Simulation summary

According to r2SCAN meta-GGA, Ca2Ru3CuGe4 (P-4m2) has a plasma frequency of 3.14 eV, a rms Fermi velocity of 3.47 ×10⁵ m/s, a resistivity times mean free path of 18.3 ×10⁻¹⁶ Ω m², a lowest plasma frequency of 2.38 eV, a highest plasma frequency of 3.45 eV and a resistivity times mean free path along best axis of 14.9 ×10⁻¹⁶ Ω m².
According to r2SCAN+rVV10, francium titanium arsenide (Fr$_2$TiAs$_2$) (Ibam) has a volume of 38.1 Å³ per atom.